Computed values

AuSn<sub>4</sub> with 2 of 4 Au atoms replaced by Cu
functional: r2SCAN
volume change on forming from the elements: -1.04 %
heat of formation: -0.0195 eV/atom
energy above competing phases: 0.042 eV/atom

MnTeS in P3m1
functional: r2SCAN+rVV10
energy above hull: 153 meV/atom
cohesive energy: 3.60 eV/atom
states at Fermi level: 0.36 per eV per atom
unenhanced Sommerfeld coefficient: 2.52 mJ/(mol K²)
density: 5.44 g/cm³
formation energy with spin-orbit coupling: -0.584 eV/atom